First-principles data

According to DFT-r2SCAN, tetragonal Y₂MnIr₄Si₃ in P4̄m2 has a bulk resistivity times mean free path along the axis where the product is largest of 40.0 ×10⁻¹⁶ Ω m².
At the DFT-r2SCAN level, monoclinic BiSb₃O₉ in P2₁/m shows a Pugh ratio (K/G) of 1.67, a longitudinal elastic wave velocity (vl) of 5.93 km s⁻¹, a S-wave velocity VS of 3.42 km s⁻¹, a mean acoustic wave velocity of 3.80 km s⁻¹, a Debye characteristic temperature of 485 K and a glass limit of κ_lat of 1.3 W m-1 K-1.
At the DFT-r2SCAN level, Ca3ZrTa3N8 in R-3m shows a number of 4d electrons per zirconium atom in filled states of 2.1, a band center ε_4d − EF of occupied Zr states of -4.54 eV, a number of 5d electrons per tantalum atom in filled states of 2.7, a band center ε_5d − EF of occupied Ta states of -4.95 eV, a number of 2p electrons per nitrogen atom in filled states of 4.3 and a band center ε_2p − EF of occupied N states of -4.11 eV.
According to PBEsol on HSE06 bands + spin-orbit coupling, free holes in cubic Mg₃CdTe₄ in P4̄3m has an all-valley density-of-states mass m_DOS at 300 K of 1.3 m_0, a band-edge effective density of states at T = 300 K of 3.6 ×10¹⁹ per cm³, a S (model, 1e18 cm⁻³, 300 K) of 490 uV/K, a highest model-predicted power factor (PF) at 300 K of 7.5 μW/(cm K²), a high-frequency dielectric constant ε∞ of 5.40 and a total dielectric constant (electronic + ionic) of 7.9.
At the DFT-r2SCAN level, tetragonal MnNi₂CuN in P4/mmm shows a density ρ of 7.74 g/cm³.
At the r2SCAN+rVV10 level, monoclinic InRhI₆ in C2 shows an in-plane effective electron mass m*e,∥ of 1.7 m_0, a density of states effective mass for electrons of 3.3 m_0, an effective conduction band density of states (300 K) of 1.5e+20 cm⁻³, an energy separation between the two lowest conduction bands of 0.13 eV, a mh* of 2.0 m_0 and an effective mass of holes within the layers of 2.7 m_0.
At the DFT-r2SCAN level, Ti2IrPd5 in Pbam shows a N(EF) with SOC of 0.44 per eV per atom.
At the r2SCAN+rVV10 level, hexagonal Ca₆PdSb₂ in P6̄2m shows a N(EF) of 0.47 per eV per atom.
At the PBEsol+SOC level, tetragonal Ti₃Mo₂Co in P4/mmm shows a magnetic moment per atom of 0.04 μB/atom.
According to DFT-r2SCAN, trigonal SrPuRuO₆ in P3̄1c has a density of states effective mass for electrons of 12 m_0, an effective conduction band density of states (300 K) of 1.1e+21 cm⁻³, a separation between the lowest conduction band and the next one of the same spin of 0.01 eV, a mh* of 27 m_0, a mh* (DOS) of 16 m_0 and a 300 K effective density of valence-band states NV of 1.7e+21 cm⁻³.
At the DFT-r2SCAN level, tetragonal Zr₄RhPd in P4/mcc shows a bulk resistivity times mean free path along the axis where the product is largest of 17.4 ×10⁻¹⁶ Ω m².
At the r2SCAN+rVV10 level, FeB12H12 in P-1 shows an average QTAIM charge of Fe of 1.22 e, an average QTAIM charge of B of 0.50 e and an average QTAIM charge of H of -0.60 e.